Computed values

Formula  Space group  Method  Result
intermetallic Pd3PtAg2Ga2  #107  r2SCAN+SOC  unit-cell volume 243.7 Å³; number of formula units Z 2
K2ZrF4Br2  #139  DFT (LDA)  cell volume V (18 atoms) 393.5 Å³
MgZnSi2P4  #4  r2SCAN+rVV10  volume of the conventional unit cell 317.0 Å³; number of formula units Z 2
BeHgC2N4  C222  DFT-PBEsol  cell volume 207.4 Å³; number of formula units Z 2; volume per atom 12.96 Å³